{"formula": "CsUTiTe5", "sg": "Pmma", "xc": "r2SCAN+rVV10", "unit cell volume [Å³]": 538.1, "number of atoms in the cell": 16}